crystal	space group	method	result
Pr3Ni2Ga2	Pbcm	r²SCAN	Ga 4p orbital occupancy per atom 2.4; DOS-weighted average of E − EF over occupied Ga 4p states -1.95 eV
C22H18Cu4I4N4S2	P-1	r²SCAN+rVV10	C 2p orbital occupancy per atom 2.7; carbon 2p band centre (filled states only, valence band top at zero) -6.14 eV; S 3p orbital occupancy per atom 3.8; sulfur 3p band centre (filled states only, valence band top at zero) -4.83 eV; I 5p orbital occupancy per atom 5.5; iodine 5p band centre (filled states only, valence band top at zero) -2.80 eV
Th8HfS17	C2/m	r²SCAN	Th 6d orbital occupancy per atom 2.2; Th 5f orbital occupancy per atom 0.6; DOS-weighted average of E − EF over occupied Th 5f states -3.70 eV; Hf 5d orbital occupancy per atom 2.8; S 3p orbital occupancy per atom 4.5; DOS-weighted average of E − EF over occupied S 3p states -4.47 eV
Sc3Zr3In	P63/m	r²SCAN	Sc 3d orbital occupancy per atom 1.8; DOS-weighted average of E − EF over occupied Sc 3d states -1.11 eV; Zr 4d orbital occupancy per atom 3.1; DOS-weighted average of E − EF over occupied Zr 4d states -1.33 eV; In 5s orbital occupancy per atom 1.2; DOS-weighted average of E − EF over occupied In 5s states -6.01 eV
Nb2NiPd9	P4/mmm	r²SCAN	Nb 4d orbital occupancy per atom 4.0; DOS-weighted average of E − EF over occupied Nb 4d states -3.57 eV; Ni 3d orbital occupancy per atom 8.7; DOS-weighted average of E − EF over occupied Ni 3d states -2.10 eV; Pd 4d orbital occupancy per atom 9.2; DOS-weighted average of E − EF over occupied Pd 4d states -3.51 eV
Nb2Ni9Zn	P4/mmm	r²SCAN	Nb 4d orbital occupancy per atom 4.4; DOS-weighted average of E − EF over occupied Nb 4d states -3.98 eV; Ni 3d orbital occupancy per atom 8.8; DOS-weighted average of E − EF over occupied Ni 3d states -2.55 eV; Zn 3d orbital occupancy per atom 10; DOS-weighted average of E − EF over occupied Zn 3d states -7.57 eV
TlCaBiI6	P312	r²SCAN+rVV10	I 5p orbital occupancy per atom 5.4; iodine 5p band centre (filled states only, valence band top at zero) -1.41 eV
Na5NpO6	C2/m	r²SCAN	Np 6d orbital occupancy per atom 1.8; neptunium 6d band centre (filled states only, valence band top at zero) -2.95 eV; Np 5f orbital occupancy per atom 3.5; neptunium 5f band centre (filled states only, valence band top at zero) -1.74 eV; O 2p orbital occupancy per atom 4.8; oxygen 2p band centre (filled states only, valence band top at zero) -1.60 eV
ZnNiFeO(PO4)2	Pnma	r²SCAN+U	P 3p orbital occupancy per atom 1.0; phosphorus 3p band centre (filled states only, valence band top at zero) -5.65 eV; O 2p orbital occupancy per atom 5.1; oxygen 2p band centre (filled states only, valence band top at zero) -3.43 eV
Pd3Pt2Sn2	C2/m	r²SCAN	Sn 5p orbital occupancy per atom 2.6; DOS-weighted average of E − EF over occupied Sn 5p states -4.43 eV
HfZr2TiCu2	P4mm	r²SCAN	Cu 3d orbital occupancy per atom 9.7; DOS-weighted average of E − EF over occupied Cu 3d states -3.56 eV
RbHoBr4	C2/c	r²SCAN+rVV10	Rb 4p orbital occupancy per atom 6.0; rubidium 4p band centre (filled states only, valence band top at zero) -9.11 eV; Ho 5d orbital occupancy per atom 1.7; Br 4p orbital occupancy per atom 5.5; bromine 4p band centre (filled states only, valence band top at zero) -1.15 eV
Ag2Te	P212121	r²SCAN	Ag 4d orbital occupancy per atom 9.9; DOS-weighted average of E − EF over occupied Ag 4d states -4.64 eV; Te 5s orbital occupancy per atom 1.9; DOS-weighted average of E − EF over occupied Te 5s states -11.69 eV; Te 5p orbital occupancy per atom 4.7; DOS-weighted average of E − EF over occupied Te 5p states -3.13 eV
C6H11Cl13N2Zn6	C2	r²SCAN+rVV10	C 2p orbital occupancy per atom 2.9; carbon 2p band centre (filled states only, valence band top at zero) -4.55 eV; Cl 3p orbital occupancy per atom 5.6; chlorine 3p band centre (filled states only, valence band top at zero) -2.05 eV
CsLi2TaSe4	Ama2	r²SCAN+rVV10	Cs 5p orbital occupancy per atom 6.0; cesium 5p band centre (filled states only, valence band top at zero) -7.72 eV; Ta 5d orbital occupancy per atom 3.8; Se 4p orbital occupancy per atom 4.8; selenium 4p band centre (filled states only, valence band top at zero) -1.71 eV
HfAsTe	Immm	r²SCAN	Te 5s orbital occupancy per atom 1.7; DOS-weighted average of E − EF over occupied Te 5s states -11.48 eV; Te 5p orbital occupancy per atom 4.2; DOS-weighted average of E − EF over occupied Te 5p states -3.12 eV